Calculations on the Nb₂O₅(110)–Pt₃Sn(111) interface with r²SCAN+rVV10 with HSE06 band edges yield an n-type Schottky barrier of 1.53 eV.
With r²SCAN with HSE06 band edges, we obtain for the VSi₂/Si(111) interface, with segregated B (remark: this method failed its lab check) an n-type Schottky barrier of 0.62 eV and a p-type Schottky barrier of 0.50 eV.
With r²SCAN+rVV10 with HSE06 band edges, we obtain for ML Sb₂Te₃ in contact with Ga(010) (remark: this method failed a lab check: a barrier's change between two contacts, against spectra) an n-type Schottky barrier of -0.182 eV and a p-type Schottky barrier of 0.916 eV.